First-principles data

r2SCAN+rVV10 run on a-SiO2-SrO (35 mol% SrO, balance SiO2) (remark: a learned potential made the glass) finished: density = 3.22 g/cm³
vdW-DF-cx run on neodymium scandate (NdScO3) (space group No. 62) finished: formation energy per atom = -3.65 eV per atom
r2SCAN run on Ir1 Ru5 Zr6 (space group No. 71) finished: interband part of Im ε(ω) at a photon energy of 0.5 eV = 54, interband part of Im ε(ω) at a photon energy of 0.75 eV = 39, interband part of Im ε(ω) at a photon energy of 1 eV = 29, interband part of Im ε(ω) at a photon energy of 1.25 eV = 26, interband part of Im ε(ω) at a photon energy of 1.5 eV = 26, interband part of Im ε(ω) at a photon energy of 2 eV = 19
r2SCAN run on Ag4 Al3 (space group No. 12) finished: optical absorption per unit volume of a small spherical particle in water between 400 and 700 nm = 12 μm²/μm³, optical absorption per unit volume of a small spherical particle in water between 700 and 1350 nm = 2.6 μm²/μm³
HISS run on Mg5 O2 Te3 (space group No. 119) finished: lowest zone-center optical phonon frequency (negative if imaginary) = 20.68 1/cm
r2SCAN with HSE06 band edges run on aragonite calcium carbonate, O self-interstitial finished: 300 K emission peak width (FWHM) for capture of a CBM electron by the -1 charge state = 1.05 eV
r2SCAN+rVV10 with HSE06 band edges run on MgSe(100) (Fm-3m) with a ZnGa2Te4(100) (I-4) overlayer finished: valence band offset ΔE_v (positive if lower in MgSe) = -0.24 eV, conduction band offset ΔE_c (positive if lower in MgSe) = -1.24 eV
rev-vdW-DF2 run on ordered MoTe0.5Se1.5 (space group No. 156) finished: formation energy per atom = -0.55 eV per atom
r2SCAN run on SrPdAl5 (space group P4/mmm) finished: interband part of Im ε(ω) at a photon energy of 3 eV = 15, interband part of Im ε(ω) at a photon energy of 5 eV = 5.8
r2SCAN with spin–orbit coupling run on NiPd14Sb (space group Amm2) finished: magnetization due to electron spin = 0.17 T
r2SCAN run on MgGeSe2 (space group R-3m) finished: magnetic moment per atom = 0.00 μB per atom
r2SCAN run on Ag4 In1 (space group No. 87) finished: optical absorption per unit volume of a small spherical particle in water between 400 and 700 nm = 21 μm²/μm³, optical absorption per unit volume of a small spherical particle in water between 700 and 1350 nm = 1.2 μm²/μm³